{"compound": "tetragonal Sr₅ZnGa₄", "space_group": "P4/mmm", "method": "r²SCAN", "principal component of the electric field gradient at the zinc site [×10²¹ V/m²]": 1.03, "electric field gradient asymmetry η at the zinc nucleus": 0.00, "unsigned quadrupole coupling constant (QCC) of Zn [MHz]": 3.05, "highest Zn NQR frequency [MHz]": 0.915}
{"compound": "orthorhombic Ce₂AgS₄", "space_group": "Fdd2", "method": "r²SCAN", "barycentre of the filled part of the S 3p band referenced to the Fermi energy [eV]": -2.58}
{"compound": "monoclinic Cs₂SiTe₂S", "space_group": "C2/m", "method": "HSE", "calculated bandgap [eV]": 2.8}
{"compound": "LuWO4", "space_group": "Cmmm", "method": "GGA-PBEsol", "formation enthalpy [eV atom⁻¹]": -2.6}